DFT results

Within DFT-r2SCAN, tetragonal PdPt5P in P4/mmm, #123 is found to have a volume-normalized absorption cross section of a small nanosphere in water (400–700 nm) of 16 μm²/μm³ and a volume-normalized absorption cross section of a small nanosphere in water (700–1350 nm) of 4.3 μm²/μm³.
cubic Y4Rh7P6 in Im-3m, #229 was studied in DFT-r2SCAN, where its volume-normalized absorption cross section of a small nanosphere in water (400–700 nm) equals 16 μm²/μm³ and its volume-normalized absorption cross section of a small nanosphere in water (700–1350 nm) equals 5.1 μm²/μm³.
La6GeSb2S3 in C2/m was studied in r2SCAN+rVV10, where its volume-normalized absorption cross section of a small nanosphere in water (400–700 nm) equals 13 μm²/μm³ and its volume-normalized absorption cross section of a small nanosphere in water (700–1350 nm) equals 9.3 μm²/μm³.